Within r2SCAN meta-GGA, NdS2 [P4/nmm] is found to have a reflectance trough wavelength of 480 nm and a reflectance at the dip of 12 %. MgTi11O20 [Cm] was studied in r²SCAN+U, where its Pugh's ratio B/G equals 2.63, its speed of sound (longitudinal) equals 8.28 km s⁻¹, its transverse sound velocity equals 4.16 km s⁻¹, its average sound velocity equals 4.67 km s⁻¹, its Debye temperature equals 611 K and its κph,min equals 1.8 W/m-K. Electrons in BaAu2SiSe3S [P1] was studied in HSE06 + spin-orbit coupling, where its S at carrier concentration 1e+18 cm⁻³ and T = 300 K equals -337 μV K⁻¹, its S at carrier concentration 1e+19 cm⁻³ and T = 300 K equals -154 μV K⁻¹ and its S at carrier concentration 1e+20 cm⁻³ and T = 300 K equals -48 μV K⁻¹. AlAg [Pmmn] was studied in r2SCAN meta-GGA, where its N_4d(EF) of Ag in states/(eV·Ag atom) equals 0.046 and its N_3p(EF) of Al in states/(eV·Al atom) equals 0.23. Within r2SCAN meta-GGA, NbScO4 [C2/c] is found to have a bulk modulus B of 166 GPa. Al2Se2ClBr [Cm] (on the lattice of Al2Te2ClBr) was studied in HISS+SOC, where its theoretical lowest direct bandgap equals 4.297 eV. TeSeO6 [R-3] (+1.2% uniaxial strain along [0001]) was studied in DFT (PBEsol), where its softest optical mode frequency at q = 0 (negative if unstable) equals 204.4 cm⁻¹. Holes in MoO3-II was studied in r²SCAN + spin-orbit coupling, where its S at carrier concentration 1e+18 cm⁻³ and T = 600 K equals 746 μV K⁻¹, its S at carrier concentration 1e+19 cm⁻³ and T = 600 K equals 548 μV K⁻¹, its S at carrier concentration 1e+20 cm⁻³ and T = 600 K equals 349 μV K⁻¹ and its S at carrier concentration 1e+21 cm⁻³ and T = 600 K equals 155 μV K⁻¹. Within r²SCAN+rVV10, La2BaTe4 [Cmcm] is found to have a mean Ba Bader volume of 29.8 Å³, a mean La Bader volume of 23.7 Å³ and a mean Te Bader volume of 49.5 Å³. Within r²SCAN+rVV10, 62.5Si3N4·37.5AlN glass (remark: a learned potential made the glass) is found to have a material density of 3.06 g/cm^3. Within r2SCAN meta-GGA, Bi2Pd4Ba [I4/mcm] is found to have a shortest Pd–Pd bond length of 2.83 Å, a dNN(Pd–Bi) of 2.84 Å and a dNN(Ba–Pd) of 3.36 Å. Within r2SCAN meta-GGA, Sc2As [P-62m] is found to have a R(450 nm) of 33 %, a R(550 nm) of 39 %, a R(633 nm) of 50 % and a R(650 nm) of 51 %. Within r²SCAN+rVV10 with HSE06 band edges, Mg on the Hg site (Mg_Hg) in Sn2HgMgP4 [I-4] (growth conditions giving the lowest defect formation energy) (remark: Its formation energy is below zero at every Fermi level, so either the crystal takes up this defect in bulk, or a competing phase that would limit it isn't listed) is found to have an E_form (EF at midgap) of -0.38 eV. Within r2SCAN meta-GGA, Mo3Ta [P4/nmm] is found to have an interband imaginary permittivity ε″ at 0.5 eV of 44, an interband imaginary permittivity ε″ at 0.75 eV of 60, an interband imaginary permittivity ε″ at 1 eV of 40, an interband imaginary permittivity ε″ at 1.25 eV of 36, an interband imaginary permittivity ε″ at 1.5 eV of 34 and an interband imaginary permittivity ε″ at 2 eV of 28. Within PET-OMat-S (machine-learned potential), Nb2HfTe6 [P-31m] (remark: doubtful: it includes the strain energy of another functional's geometry) is found to have an excess enthalpy over a mechanical mixture of P-3m1 HfTe2 and P-3m1 NbTe2 of 22.4 meV per atom. Within r²SCAN + spin-orbit coupling, electrons in chalcopyrite SnMgP2 is found to have a maximum PF/τ at room temperature with a Seebeck coefficient of at least 100 μV/K in magnitude of 20 ×10¹⁰ W/(m K² s). Within r2SCAN meta-GGA, Au6Pd5Mn [Cmmm] is found to have an EFG Vzz (Mn) of 0.74 ×10²¹ V/m², a quadrupole asymmetry parameter for manganese of 0.57, an absolute value of the nuclear quadrupole coupling constant of manganese of 5.91 MHz and a highest nuclear quadrupole resonance frequency of manganese of 1.68 MHz. TaNaO3 [Cmcm] was studied in r2SCAN meta-GGA, where its EFG Vzz (Ta) equals 0.70 ×10²¹ V/m², its quadrupole asymmetry parameter for tantalum equals 0.43, its absolute value of the nuclear quadrupole coupling constant of tantalum equals 53.8 MHz and its highest nuclear quadrupole resonance frequency of tantalum equals 11.3 MHz. the 2D heterostructure MoTe2/HfNCl was studied in HSE06 with r²SCAN's spin-orbit shift, where its theoretical band gap Eg of HfNCl equals 3.37 eV and its theoretical band gap Eg of MoTe2 equals 1.37 eV. Ca2NiRuO6 [C2/m] was studied in HSE06 hybrid DFT, where its theoretical band-gap energy equals 0.09 eV. Within HSE03, a sheet of AgC2S2O6F6 [P-1] (1 layer) is found to have an E_vac − EF of 7.43 eV. Within HSE06 hybrid DFT, Be3(BO3)(CO3)(OH) [P1] is found to have a theoretical band-gap energy of 7.29 eV. Within HSE06 hybrid DFT, the Cu2AgNi(11-20) surface [R-3m] (5.2 Å thick film) is found to have a theoretical band-gap energy of 0.00 eV. Sr2B2O5 [P21/c] was studied in HSE06, on the structure from r²SCANh, of the electrons alone, at long wavelengths, where its refractive index n (HSE06) equals 1.627 and its HSE06 birefringence equals 0.090. Y2O3(110) [Ia-3] deposited on GdAlO3(001) [Pnma] was studied in r²SCAN+rVV10 with HSE06 band edges (remark: 4f levels left out), where its VBO (Y2O3 − GdAlO3) equals 0.0846 eV and its CBO (Y2O3 − GdAlO3) equals -1.07 eV. Within r2SCAN meta-GGA, Al2La2CaO7 [I4/mmm] (temperature: 300) is found to have a largest principal value of the r2SCAN BTE lattice thermal conductivity tensor at room temperature of 5.90 W/m-K, an isotropic average of the lattice thermal conductivity tensor at room temperature without isotopic disorder (phonon Boltzmann equation, r2SCAN meta-GGA) of 5.25 W/m-K, a proportion of heat-carrying phonon scattering due to four-phonon interactions in an r2SCAN BTE calculation at room temperature of 18.8 %, a phonon mean free path at 50% cumulative lattice thermal conductivity at room temperature (BTE, r2SCAN) of 3.3 nm, a κph,a (300 K, r2SCAN BTE) of 5.90 W/m-K and a lattice thermal conductivity along the b axis at room temperature (BTE, r2SCAN) of 5.90 W/m-K. The (100) surface of Fe3CoB4 [Pm] (ending in FeB over FeB and FeB and, on the other side, ending in CoB over FeB) was studied in r2SCAN meta-GGA, where its mean surface energy γ equals 2.59 J/m² and its tensile surface stress averaged over both faces and all in-plane directions equals 2.4 N/m. Within r²SCAN+rVV10, Al0.78Si0.22O1.171N0.293 glass (remark: a learned potential made the glass) is found to have a material density of 3.038 g/cm^3, a Young's modulus of elasticity of 161.888 GPa, a ⟨CN_cation⟩ of 4.374, a mean nearest-neighbour bond distance of 1.801 Å and a formation energy of -2.725 eV/atom. Within r²SCAN+rVV10 shifted to the HSE06 gap, PdGeO4 [C2/m] is found to have a direct absorption edge (α = 1 μm⁻¹) of 3.49 eV, a theoretical onset–gap separation (E_onset − E_gap) of 0.38 eV, a direct absorption edge (α = 10 μm⁻¹) of 3.73 eV, an absorption coefficient at 589 nm from direct transitions of 0.00 per μm and a theoretical maximum power conversion efficiency of a 0.5 μm thick solar cell from direct absorption of 1.2 %. Within r2SCAN meta-GGA, SrNaP [P-62m] is found to have a harmonic average of the effective mass of holes over crystal directions of 0.368 mₑ. Within r2SCAN meta-GGA, the AlNiTa4(210) surface [P4/mcc] (without spin polarization) is found to have a specific surface energy of 2.94 J/m². PdSe2 [Pa-3] was studied in r2SCAN meta-GGA, where its square root of the per-axis mean-square displacement (MSD) of Pd at 298 K equals 0.095 Å and its square root of the per-axis mean-square displacement (MSD) of Se at 298 K equals 0.095 Å.